Calculated properties

r²SCAN+rVV10 run on K2Ag2SnSe4 in P2/c finished: mass per unit volume = 4.89 g cm⁻³, energy above the convex hull of competing phases = -2 meV atom⁻¹, E_coh = 3.24 eV per atom; vs experiment: K2Ag2SnSe4 (monoclinic): density 4.845 g/cm³ (single crystal, from X-ray cell)
r2SCAN run on VWMo2 in Fm-3m, (111) facet, terminated by Mo over W finished: work function Φ = 4.0 eV
r2SCAN run on Pd2Zn5 in C2/c finished: interband imaginary permittivity ε″ at 3 eV = 11, interband imaginary permittivity ε″ at 5 eV = 6.1
r²SCAN with HSE06 band edges run on Ca3Ge4 in P6_3/m, substitutional P impurity at the Ge site (P_Ge), Wyckoff position 2d (2/3, 1/3, 0.25), most favorable growth conditions for the defect finished: formation energy at the VBM for charge state +1 = 0.32 eV, formation energy at the VBM for charge state 0 = 0.87 eV
r²SCAN+U run on ZnMnF6 in P-31c, T/K = 600 finished: lattice thermal conductivity = 2.5 W/(m·K), monoisotopic lattice thermal conductivity = 2.5 W/(m·K), polycrystalline lattice thermal conductivity (100 nm grain size) = 2.2 W/(m·K), thermal diffusivity due to phonons = 0.74 mm²/s, volumetric heat capacity at constant volume = 3.42 MJ/(m³ K), anharmonic phonon linewidth as a percentage of phonon frequency (weighted by heat capacity) = 5.9
r²SCAN+rVV10 run on Ca2PbTe3 in P4/nmm finished: mass per unit volume = 5.65 g cm⁻³, energy above the convex hull of competing phases = 9 meV atom⁻¹, E_coh = 3.95 eV per atom
r²SCAN+rVV10 run on AmOBr3 in C2/m finished: density of states at the Fermi level with spin-orbit coupling = 0.60 per eV per atom
r2SCAN run on YbAuSi in Imm2 finished: shortest Au–Si distance = 2.56 Å, shortest Yb–Si distance = 2.97 Å, shortest Yb–Au distance = 2.99 Å